First-principles data

MgGa2Se3Te (C2) by PBEsol => unit cell volume 744.2 Å³, number of formula units Z 4
B2O6ScY (R-3) by r2SCAN => unit cell volume (hexagonal axes) 327.3 Å³, number of formula units Z 3, volume per atom 10.91 Å³
MoCl3 (R-3c) by LDA => unit cell volume (hexagonal axes) 479.9 Å³, number of atoms in the cell 24, volume per atom 20.00 Å³
Hg6Cd2Se3STe4 (Pm) by Stillinger-Weber (force field) => unit cell volume 485.3 Å³, number of formula units Z 1